{"compound": "SrGa₂O₄ (strontium gallate)", "space_group": "P2₁/c", "system": "neutral Ga vacancy, Wyckoff 4e, x = 0.35, y = 0.14, z = 0.57, gallium-rich growth conditions", "method": "r2SCAN", "defect formation energy [eV]": 8.52}